Simulation summary

Task: estimate the r2SCAN+U result for CuPtO2 (Pmna) (temperature: 300).
Answer: Γ_4ph/Γ_total of heat-carrying phonons at 300 K (r2SCAN+U, BTE) 14.0 %, phonon mean free path at 50% cumulative lattice thermal conductivity at 300 K (BTE, r2SCAN+U) 198.0 nm and gain in phonon thermal conductivity at 300 K with a single isotope per element (r2SCAN with a Hubbard U) 2.3 %